Computed values

Calculations on the (10$\bar{1}$4) facet of CuRh$_3$Ti$_2$ [P$\bar{3}$m1] with r2SCAN yield a surface formation energy of 2.2 J m⁻².
Calculations on the (001) surface of Li2Sm2Si3 [Cmcm] with r2SCAN yield a surface formation energy of 1.1 J m⁻².
With TM, we obtain for the (100) facet of iridium diboride [Pmmn] (4.7 Å thick film) a surface formation energy of 2.5 J m⁻².
Calculations on the (110) facet of Co$_3$Hf$_2$Zr [P4/mmm] (4.4 Å thick film) with r2SCAN (remark: doubtful) yield a surface formation energy of 2.0 J m⁻².
Calculations on the (114) facet of BaCu$_9$Sn$_4$ [I4/mcm] with r2SCAN yield a surface formation energy of 1.0 J m⁻².
Calculations on the (010) facet of CaPd$_2$Sn$_4$Sr [Amm2] (CaPd2Sn4Sr-terminated, with CaPd2Sn4Sr beneath) with r2SCAN yield a surface formation energy of 0.8 J m⁻².
Calculations on the (10$\bar{1}$4) facet of CSeY$_2$ [R$\bar{3}$m] (Y-terminated, with CSe beneath) with r2SCAN yield a surface formation energy of 0.8 J m⁻².
Calculations on the (112) facet of BaCu$_2$KTe$_4$ [I4mm] with PBEsol yield a surface formation energy of 0.4 J m⁻².
With r²SCAN+rVV10, we obtain for the (100) surface of GeTa4Te4 [Ibam] a surface formation energy of 0.2 J m⁻².
With r2SCAN, we obtain for the (010) surface of BaYCuTe3 [Cmcm] a surface formation energy of 0.5 J m⁻².
Calculations on the (20$\bar{2}$1) facet of C$_3$MoRe$_4$ [P$\bar{6}$m2] with r2SCAN yield a surface formation energy of 3.7 J m⁻².
With r2SCAN, we obtain for the (013) facet of Li$_{10}$MgO$_{16}$P$_4$ [Pm] (remark: may be polar) a surface formation energy of 0.7 J m⁻².